H1 La1 Te2 (P21/m, monoclinic) by DFT-r2SCAN → mean distance from the Te site to its first shell of neighbours 2.924 Å